Calculated properties

According to SevenNet-l3i5 (machine-learned potential), Cu1 Gd1 O2 (R-3m) has a cell volume (hexagonal axes) of 196.3 Å³ and a number of atoms in the cell of 12.
According to r2SCAN, Ni1 O4 S1 (Cmcm) has a unit cell volume of 255.1 Å³ and a number of formula units Z of 4.
According to SG4, C2 Hf3 N2 Nb1 (P-6m2) has a unit cell volume (8 atoms) of 92.22 Å³.
According to CHGNet 0.3.0 (machine-learned potential), Li2CdSiS2Se2 (Cc) has a unit cell volume (32 atoms) of 740.7 Å³.